Ag2Ni2TeO6 in C2/m
functional: DFT-PBEsol
remark: other calculations of this phase find no net moment
net moment per formula unit: 3.99 μB

FeMn2O6 in P21/c, #14
functional: r2SCAN+U
net moment per formula unit: 0.00 μB

CaLiSb in Pnma, #62
functional: r2SCAN+rVV10
net moment per formula unit: 0.00 μB

CCoMg in P6222, #180
functional: DFT-PBE
net moment per formula unit: 0.00 μB

CaGa2MoO6 in C2/c
functional: r2SCAN+U
net moment per formula unit: 0.00 μB

YNi9Zn2 in P4/mbm
functional: DFT (r2SCAN)
remark: the magnetic order is undecided
net moment per formula unit: 4.54 μB

Br6Cs2IrTl in Fm-3m, #225
functional: DFT-PBEsol
net moment per formula unit: 0.00 μB

CaRuO4 in I41/a
functional: optB88-vdW
net moment per formula unit: 0.00 μB

Hf2BeB in Amm2
functional: DFT (r2SCAN)
remark: the magnetic order is undecided
net moment per formula unit: 0.31 μB

BaO6PuY in P-31c, #163
functional: r2SCAN+U
net moment per formula unit: 1.00 μB

Au3V in Pm-3m, #221
functional: DFT-PBEsol
remark: other calculations of this phase find no net moment
net moment per formula unit: 3.39 μB

CdGa4Sb4Te4Zn3 in Cm, #8
functional: r2SCAN+rVV10
net moment per formula unit: 0.00 μB

C3Mn2Sc4Zn3 in C2/c, #15
functional: DFT (r2SCAN)
net moment per formula unit: 0.00 μB

O5Sr2Tl2 in Cmc21, #36
functional: DFT (r2SCAN)
net moment per formula unit: 0.00 μB

CuMg2Sm in Cmcm, #63
functional: DFT (r2SCAN)
remark: 4f moments left out
net moment per formula unit: 0.00 μB

FeSb2Ti5 in I4/mcm, #140
functional: DFT (r2SCAN)
remark: the magnetic order is undecided
net moment per formula unit: 2.46 μB

Mn2TiO5 in Cmcm
functional: hybrid DFT (HSE06)
net moment per formula unit: 0.00 μB

BaCd2Li6O6 in R-3, #148
functional: DFT-PBEsol
net moment per formula unit: 0.00 μB

UN in Fm-3m
functional: BLYP
net moment per formula unit: 1.5 μB

alpha-CuNaO4P
functional: r2SCAN+U
net moment per formula unit: 0.00 μB

Cu2InLuO4 in P-3m1, #164
functional: DFT (r2SCAN)
net moment per formula unit: 0.00 μB

BaCuO7Si2Sr in P21, #4
functional: DFT-PBEsol
remark: another spin order may be lower
net moment per formula unit: 1.00 μB

Ge2Pr3Ru in Pnma, #62
functional: DFT-PBEsol
remark: 4f moments left out
net moment per formula unit: 0.00 μB

B2Cr2Mn in P4/mbm, #127
functional: DFT-PBE
net moment per formula unit: 0.00 μB

MnNbZn4 in F-43m, #216
functional: DFT (r2SCAN)
remark: another spin order may be lower
net moment per formula unit: 0.74 μB

Cs2Se3Si in C2/m, #12
functional: HSEsol
net moment per formula unit: 0.00 μB

CsLiGa2Te2S2 in P-1
functional: r2SCAN+rVV10
net moment per formula unit: 0.00 μB

CoIrMn2 in P4/mmm, #123
functional: DFT (r2SCAN)
remark: the magnetic order is undecided
net moment per formula unit: 1.61 μB

Cs2Ge4Ni4Y in I4/mmm, #139
functional: r2SCAN+rVV10
net moment per formula unit: 0.00 μB

RuFeRhGa in F-43m
functional: DFT (r2SCAN)
net moment per formula unit: 4.20 μB

H6MgNaPt in F-43m, #216
functional: DFT (r2SCAN)
net moment per formula unit: 0.00 μB

ReS4Ti in P-6m2, #187
functional: PBEsol+D3(BJ)-ATM
net moment per formula unit: 0.42 μB